Calculations on interstitial Se in Hf2N2Se (space group P6_3/mmc, no. 194) with r2SCAN with HSE06 band edges (remark: further charges may be stable) yield a zero-phonon line energy E_ZPL for capture of an electron by the defect with charge +2 of 0.75 eV and a reorganisation energy λ for electron capture by a centre of charge +2 of 0.90 eV.
With r2SCAN with HSE06 band edges, we obtain for a Br-for-S substitution in AgAlP2S6 (space group Fdd2, no. 43) (16b site (0.02, 0.24, 0.5)) (remark: further charges may be stable) a zero-phonon line for hole capture in charge state -1 of 1.67 eV, an E_rel (h⁺ capture at q = -1) of 0.65 eV, an average vibrational quantum for hole capture by a center of charge -1 of 25 meV, a lower limit of the Huang-Rhys parameter for hole capture at q = -1 of 25.8, a classical energy barrier for hole capture by multiphonon emission at charge -1 of 0.40 eV and an emission peak energy for radiative hole capture in charge state -1 of 1.02 eV.
With r2SCAN with HSE06 band edges, we obtain for a F-for-O substitution in AgCuO2 (space group C2/m, no. 12) a zero-phonon line for hole capture in charge state 0 of 0.49 eV, an E_rel (h⁺ capture at q = 0) of 0.09 eV, an emission peak energy for radiative hole capture in charge state 0 of 0.40 eV and a luminescence band width at 300 K for capture of a hole by the defect with charge 0 of 0.16 eV.
With r2SCAN with HSE06 band edges, we obtain for an Al-for-Ge substitution in Li4GeO4 (space group Cmcm, no. 63) (remark: further charges may be stable) a zero-phonon line energy E_ZPL for capture of an electron by the defect with charge 0 of 3.82 eV, a reorganisation energy λ for electron capture by a centre of charge 0 of 1.23 eV, an average vibrational quantum for electron capture by a centre of charge 0 of 74 meV, a lower bound to the Huang-Rhys S factor for electron capture at a centre in charge state 0 of 16.6, a classical barrier height E_b for radiationless electron capture at defect charge 0 of 1.37 eV and an E_em (radiative e⁻ capture, initial charge 0) of 2.59 eV.